Calculated properties

SOGGA run on hexagonal Cd2MnO3 (#186) (remark: not the ground state) finished: volume of the unit cell (12 atoms) = 179.1 Å³, volume per atom = 14.93 Å³
r2SCAN meta-GGA run on triclinic PbYb2AlF9 (#2) finished: volume of the unit cell = 369.5 Å³, number of atoms in the cell = 26
r2SCAN+rVV10 run on tetragonal Cu3Be2B3Te8 (#81) finished: volume of the unit cell (16 atoms) = 347.0 Å³
r2SCAN meta-GGA run on hexagonal In4Se3S (#186) finished: volume of the unit cell = 479.4 Å³, number of formula units Z = 2
PET-OMat-S (machine-learned potential) run on trigonal HfRh2As2 (#164) finished: volume of the unit cell = 87.94 Å³, number of atoms in the cell = 5
r2SCAN+rVV10 run on monoclinic LaAlSe3 (#12) finished: volume of the unit cell = 524.2 Å³, number of formula units Z = 4
r2SCAN meta-GGA run on tetragonal UCuAs2 (#129) finished: volume of the unit cell = 151.9 Å³, number of formula units Z = 2
r2SCAN meta-GGA run on orthorhombic InGaF4 (#62) finished: volume of the unit cell (48 atoms) = 720.0 Å³, volume per atom = 15.00 Å³
r2SCAN+rVV10 run on ScSbS3 (P21/m) finished: volume of the unit cell (Z = 2) = 254.1 Å³
r2SCAN meta-GGA run on orthorhombic Zn2Ga3N4 (#55) finished: volume of the unit cell = 430.9 Å³, number of formula units Z = 4
PBE+U run on hexagonal EuCu4Cd2In2 (#194) finished: volume of the unit cell (Z = 2) = 376.0 Å³
SevenNet-0 (machine-learned potential) run on tetragonal KRuO3 (#123) finished: volume of the unit cell (Z = 1) = 60.89 Å³, volume per atom = 12.18 Å³
r2SCAN+U run on Cu5V12O30 (P-1) finished: volume of the unit cell = 549.4 Å³, number of atoms in the cell = 47
DFT (PBE) run on hexagonal HfN (#194) finished: volume of the unit cell = 46.97 Å³, number of atoms in the cell = 4, volume per atom = 11.74 Å³
PET-OMAD-S (machine-learned potential) run on cubic Sr6TiO8 (#225) finished: volume of the unit cell (60 atoms) = 986.5 Å³
HISS+SOC run on cubic Ba2P (#225) finished: volume of the unit cell = 448.8 Å³, number of atoms in the cell = 12, volume per atom = 37.40 Å³
r2SCAN meta-GGA run on rhombohedral CdGa4ON4 (#160) finished: volume of the unit cell (hexagonal axes, 30 atoms) = 364.2 Å³
r2SCAN meta-GGA run on monoclinic PtAu2 (#12) finished: volume of the unit cell (12 atoms) = 200.4 Å³
DFT (PBE) run on tetragonal YScGaN3 (#107) finished: volume of the unit cell (Z = 2) = 149.3 Å³, volume per atom = 12.44 Å³
DFT (PBEsol) run on YTi2NbO8 (I-4) finished: volume of the unit cell = 257.9 Å³, number of atoms in the cell = 24
DFT-LDA run on SrCa2LaIr (P4/mmm) finished: volume of the unit cell = 171.0 Å³, number of formula units Z = 1
PET-OMat-S (machine-learned potential) run on rhombohedral Ag3TaSeTe3 (#160) finished: volume of the unit cell (hexagonal axes) = 654.8 Å³, number of atoms in the cell = 24
DFT (PBE) run on HfTi3O8 (P-4m2) finished: volume of the unit cell (12 atoms) = 147.8 Å³
r2SCAN meta-GGA run on tetragonal Co3Rh2Pd4 (#139) finished: volume of the unit cell (18 atoms) = 244.3 Å³, volume per atom = 13.57 Å³